Computed values

DFT (r2SCAN) predicts that Al(TeO3)F [P21/c] has an elastic modulus c46 of 4.7 GPa.

r²SCAN+rVV10 predicts that orthorhombic Se3SrY2 [Immm] has an elastic modulus c11 of 124 GPa, an elastic modulus c12 of 17.1 GPa, an elastic modulus c13 of 76.2 GPa, an elastic modulus c22 of 175 GPa, an elastic modulus c23 of 17.9 GPa and an elastic modulus c33 of 128 GPa.

DFT (r2SCAN) predicts that orthorhombic HfIn3Ir2Y2 [Amm2] has an elastic modulus c44 of 37.7 GPa, an elastic modulus c55 of 53.9 GPa and an elastic modulus c66 of 65.8 GPa.

DFT (r2SCAN) predicts that rhombohedral BiCsF6 [R-3] has an elastic modulus c11 of 31.1 GPa, an elastic modulus c12 of 9.2 GPa, an elastic modulus c13 of 3.8 GPa, an elastic modulus c33 of 31.7 GPa, an elastic modulus c44 of 2.8 GPa and an elastic modulus c14 of -1.0 GPa.

DFT (r2SCAN) gives monoclinic Hf5S8 [C2/m] an elastic modulus c11 of 114 GPa, an elastic modulus c12 of 48.5 GPa, an elastic modulus c13 of 47.8 GPa, an elastic modulus c22 of 149 GPa, an elastic modulus c23 of 41.8 GPa and an elastic modulus c33 of 152 GPa.

DFT (r2SCAN) gives orthorhombic AuBa2Ge3 [Fmmm] an elastic modulus c44 of 28.3 GPa, an elastic modulus c55 of 43.8 GPa and an elastic modulus c66 of 30.5 GPa.

r²SCAN+rVV10 and r²SCAN gives Ca2ZnBi2 [Cmc21] an elastic modulus c11 of 93.3 GPa, an elastic modulus c12 of 33.0 GPa, an elastic modulus c13 of 27.1 GPa, an elastic modulus c22 of 71.7 GPa, an elastic modulus c23 of 22.3 GPa and an elastic modulus c33 of 35.0 GPa.

r²SCAN+rVV10 gives triclinic C8H10Br2Cl4N6O2Pd [P-1] an elastic modulus c11 of 19.4 GPa, an elastic modulus c12 of 10.3 GPa, an elastic modulus c13 of 9.9 GPa, an elastic modulus c22 of 43.9 GPa, an elastic modulus c23 of 15.4 GPa and an elastic modulus c33 of 40.9 GPa.